Computed values

At the MACE-MPA-0 (machine-learned potential) level, ZrSiGe2 in P3m1 shows a cell volume of 290.6 Å³, a number of formula units Z of 3 and a volume per atom of 24.21 Å³. At the DFT-PBEsol level, AuSbS2 in R3m shows a cell volume (hexagonal axes, 12 atoms) of 268.6 Å³. According to SevenNet-0 (machine-learned potential), K2LaScNb4O12 in I4/mmm has a cell volume (40 atoms) of 532.9 Å³. At the PET-MAD-S 1.6 (machine-learned potential) level, LaPtSn in P-6m2 shows a cell volume (3 atoms) of 76.19 Å³. At the r2SCAN+U level, MnHf(BO3)2 in R-3 shows a cell volume (hexagonal axes, 30 atoms) of 309.9 Å³. At the DFT-r2SCAN level, LiNdO2 in Cmcm shows a cell volume (16 atoms) of 213.0 Å³ and a volume per atom of 13.31 Å³. At the PET-OMat-S (machine-learned potential) level, Si3Ge2Sn in Cm shows a cell volume of 284.4 Å³ and a number of formula units Z of 2. At the DFT-r2SCAN level, Rb2TlI3 in Immm shows a cell volume of 579.3 Å³ and a number of atoms in the cell of 12. At the WC level, YAuAgIn in F-43m shows a cell volume of 327.2 Å³, a number of atoms in the cell of 16 and a volume per atom of 20.45 Å³. At the DFT-PBEsol level, PbZn5S4Te2 in R3 shows a cell volume (hexagonal axes, Z = 3) of 866.2 Å³. According to PET-MAD-S 1.6 (machine-learned potential), CuInTe2 in P3m1 has a cell volume of 120.9 Å³ and a number of atoms in the cell of 4. At the DFT-r2SCAN level, CaRuInGe2 in Pmmn shows a cell volume of 415.2 Å³ and a number of formula units Z of 4. At the PET-OMATPES (a learned potential that was trained on r2SCAN), at its own relaxed structure and not DFT's level, W5Si3-type Cr5Si3 shows a cell volume of 368.6 Å³ and a number of formula units Z of 4. At the DFT-HSE06 level, Sc3TiO in Pm-3m (remark: not the ground state) shows a cell volume of 89.97 Å³, a number of atoms in the cell of 5 and a volume per atom of 17.99 Å³. At the DFT-r2SCAN level, Sr2MgAl2In in Cm shows a cell volume (Z = 2) of 335.4 Å³. At the DFT-HSE06 level, AgZnVO4 in I-4 shows a cell volume of 219.3 Å³ and a number of atoms in the cell of 14. According to DFT-PBEsol, Ca3Pd2H7 in I4/mmm has a cell volume of 270.2 Å³, a number of formula units Z of 2 and a volume per atom of 11.26 Å³. According to rMS-RPBEl, lanthanum oxide (La2O3) in R-3c has a cell volume (hexagonal axes) of 535.2 Å³ and a number of formula units Z of 6. According to MACE-MPA-0 (machine-learned potential), Hf3Ru2Ni in P4/mmm has a cell volume of 100.4 Å³ and a number of atoms in the cell of 6. At the DFT-r2SCAN level, Sc4GeAs2S in P2/m shows a cell volume of 159.9 Å³, a number of atoms in the cell of 8 and a volume per atom of 19.99 Å³. At the PET-OMat-S+D3(BJ) (machine-learned potential) level, 6H-SiC in P63mc shows a cell volume of 123.2 Å³ and a number of atoms in the cell of 12. According to RPBE, CuAu3 in Pm-3m has a cell volume of 68.99 Å³ and a number of atoms in the cell of 4. At the DFT-r2SCAN level, SnGeTeS in P63mc shows a cell volume of 228.2 Å³ and a number of atoms in the cell of 8. At the DFT-r2SCAN level, lead dioxide (PbO2) in I41/amd shows a cell volume of 193.3 Å³ and a number of formula units Z of 4.